Simulation summary

rVV10 predicts that monoclinic gallium telluride has a volume of the conventional unit cell (Z = 12) of 752.6 Å³ and a volume per atom of 31.36 Å³.
DFT-HSE06 predicts that LaFe4Sb12 (#204) has a volume of the conventional unit cell (Z = 2) of 793.2 Å³ and a volume per atom of 23.33 Å³.
SG4 gives ZnPbAsSb (#9) a volume of the conventional unit cell of 465.3 Å³, a number of formula units Z of 4 and a volume per atom of 29.08 Å³.
DFT-PBEsol predicts that Mn3CoSn4 (#123) has a volume of the conventional unit cell (Z = 1) of 133.9 Å³.
r²SCAN+rVV10 gives CuW3Te2I3 (#2) a volume of the conventional unit cell (18 atoms) of 481.3 Å³.
PET-OMat-S (machine-learned potential) predicts that Ag2NiSn (#59) has a volume of the conventional unit cell (8 atoms) of 136.2 Å³.
SevenNet-0 (machine-learned potential) gives ZrAg5Ga (P4/mmm) a volume of the conventional unit cell of 136.1 Å³, a number of formula units Z of 1 and a volume per atom of 19.45 Å³.
DFT (LDA) predicts that Ti3Ni2Ga (#123) has a volume of the conventional unit cell of 80.05 Å³ and a number of formula units Z of 1.
PET-MAD-S 1.6 (machine-learned potential) predicts that calcium nitride chloride (#166) has a volume of the conventional unit cell (hexagonal axes) of 228.0 Å³, a number of atoms in the cell of 12 and a volume per atom of 19.00 Å³.
SevenNet-l3i5 (machine-learned potential) gives Mg8TiSi3O16 (#6) a volume of the conventional unit cell of 305.5 Å³ and a number of formula units Z of 1.
r²SCAN+rVV10 predicts that defect chalcopyrite mercury indium selenide has a volume of the conventional unit cell (14 atoms) of 399.8 Å³.
DFT-r2SCAN predicts that K2NpPuO6 (#225) has a volume of the conventional unit cell (Z = 4) of 627.2 Å³ and a volume per atom of 15.68 Å³.
BEEF-vdW gives Bi3AsSe3Te3 (R3m) a volume of the conventional unit cell (hexagonal axes) of 973.0 Å³ and a number of atoms in the cell of 30.
r²SCAN+U gives IrV7O16 (Cmmm) a volume of the conventional unit cell of 478.1 Å³, a number of formula units Z of 2 and a volume per atom of 9.960 Å³.
DFT (LDA) predicts that CoVS4 (Cmmm) has a volume of the conventional unit cell of 184.1 Å³ and a number of atoms in the cell of 12.
SevenNet-l3i5 (machine-learned potential) gives AuCu2Sn (#187) a volume of the conventional unit cell of 72.63 Å³ and a number of formula units Z of 1.